When KCuZrSe3 [Cmmm] is calculated with HSE06, the net moment is 0.00 μB/formula unit. When Tl2Sn3Se3Cl2 [Imm2] is calculated with rev-vdW-DF2, the net moment is 0.00 μB/formula unit. We ran r2SCAN on ScPdZn2 [Fm-3m] and found that its net moment is 0.00 μB/formula unit. We ran MS1 on Mn3Sn [Fm-3m] (remark: not the ground state) and found that its net moment is 10.91 μB/formula unit. We ran r2SCAN+rVV10 on AgInSn2SiN4 [P21/c] and found that its net moment is 0.00 μB/formula unit. When Zr3Te4 [Cmmm] is calculated with r2SCAN, the net moment is 0.00 μB/formula unit. We ran r2SCAN+rVV10 on Pt3GeSe5 [P-1] and found that its net moment is 0.00 μB/formula unit. When Ti4Nb2InB10S2 [P-6m2] is calculated with r2SCAN, the net moment is 0.00 μB/formula unit. We ran r2SCAN on Co3Ni2 [C2/m] (remark: another spin order may be lower) and found that its net moment is 6.94 μB/formula unit. We ran r2SCAN+rVV10 on CoBTe3 [P-3m1] and found that its net moment is 0.00 μB/formula unit. When Heusler HfCo2Sn is calculated with r2SCAN, the net moment is 2.0 μB/formula unit. We ran r2SCAN on Li3Co3Ga4 [P-3] (remark: the magnetic order is undecided) and found that its net moment is 5.2 μB/formula unit. When InGa7O11F2 [C2/m] is calculated with r2SCAN+rVV10, the net moment is 0.00 μB/formula unit. When YVO4 [I41/amd] is calculated with r2SCAN+rVV10, the net moment is 0.00 μB/formula unit. When Y6TiV5O24 [I-4m2] is calculated with r2SCAN+U (remark: the magnetic order is undecided), the net moment is 1.00 μB/formula unit. We ran r2SCAN+rVV10 on Li2HfAs2 [P-3m1] and found that its net moment is 0.00 μB/formula unit.